Computed values

Task: estimate the r2SCAN result for FePtSb6 [Pn-3].
Answer: volume of the unit cell (32 atoms) 787.5 Å³ and volume per atom 24.61 Å³

Task: estimate the HSE06+D3 result for Cd1 I3 Sr1 [R-3].
Answer: unit-cell volume (hexagonal axes, Z = 6) 1189 Å³

Task: estimate the r2SCAN result for BeTe [F-43m].
Answer: volume of the conventional unit cell (Z = 4) 181.1 Å³ and volume per atom 22.63 Å³

Task: estimate the r2SCAN-L result for In2 Ni2 Pd1 [P3m1].
Answer: unit cell volume 83.74 Å³ and number of formula units Z 1

Task: estimate the HSE06 result for Ge2 O10 Po3 [P-1].
Answer: unit cell volume (15 atoms) 199.8 Å³

Q: What does PBEsol give for Nb [Im-3m]?
A: The volume of the unit cell is 34.98 Å³ and the number of atoms in the cell is 2.

Q: What does r2SCAN give for GeSi13 [Cm]?
A: The cell volume (28 atoms) is 567.8 Å³.

Q: What does HSE06 give for NbZr2 [P6/mmm]?
A: The conventional cell volume is 62.66 Å³ and the number of atoms in the cell is 3.

Task: estimate the r2SCAN+rVV10 result for RbAgPSe3 [C2/m].
Answer: cell volume V 664.3 Å³ and number of atoms in the cell 24

Q: What does PBE give for otavite (CdCO3) [R-3c]?
A: The cell volume (hexagonal axes, 30 atoms) is 362.0 Å³.

Task: estimate the PBEsol result for ilmenite-type ZnGeO3.
Answer: volume of the conventional unit cell (hexagonal axes) 297.2 Å³, number of atoms in the cell 30 and volume per atom 9.908 Å³

Task: estimate the HSE06+D3 result for CdI2-type MnI2.
Answer: cell volume (3 atoms) 95.55 Å³

Q: What does PBE give for LaOsC2 [Amm2]?
A: The unit-cell volume is 124.1 Å³, the number of formula units Z is 2 and the volume per atom is 15.51 Å³.

Q: What does GFN1-xTB (tight binding) give for Ca1 Pb4 Se3 Te2 [Cm]?
A: The volume of the conventional unit cell (20 atoms) is 534.4 Å³ and the volume per atom is 26.72 Å³.

Q: What does PET-OMat-S (machine-learned potential) give for CsBiO3 [Pm-3m]?
A: The unit cell volume is 86.41 Å³, the number of formula units Z is 1 and the volume per atom is 17.28 Å³.

Task: estimate the r2SCAN+rVV10 result for Au2 Na1 Rb3 Sb2 [Pm].
Answer: conventional cell volume (8 atoms) 270.7 Å³

Q: What does WC give for Lu1 Po1 [P6_3/mmc]?
A: The unit cell volume is 118.2 Å³, the number of formula units Z is 2 and the volume per atom is 29.56 Å³.

Task: estimate the PBEsol result for Cd1 Mg1 Se3 Zn1 [P6_3mc].
Answer: volume of the conventional unit cell (Z = 2) 306.1 Å³

Q: What does HSE06 give for Ca6 Ge1 O2 Si1 [Fm-3m]?
A: The unit cell volume is 835.6 Å³ and the number of formula units Z is 4.

Q: What does r2SCAN+D3(BJ) give for CdIn2S2Se2 [C2]?
A: The cell volume is 379.3 Å³ and the number of atoms in the cell is 14.

Task: estimate the r2SCAN result for Ni1 Ru2 W1 [P4/mmm].
Answer: conventional cell volume (4 atoms) 53.19 Å³ and volume per atom 13.30 Å³

Task: estimate the PBEsol result for C2 Hf2 N1 Ta1 [P-3m1].
Answer: unit cell volume 69.11 Å³ and number of formula units Z 1

Task: estimate the MACE-MPA-0 (machine-learned potential) result for Hf1 O2 [Pca2_1].
Answer: volume of the unit cell (Z = 4) 134.9 Å³ and volume per atom 11.25 Å³

Q: What does r2SCAN+rVV10 give for Cl4 Cu3 Rb1 [R32]?
A: The cell volume V (hexagonal axes) is 536.2 Å³, the number of atoms in the cell is 24 and the volume per atom is 22.34 Å³.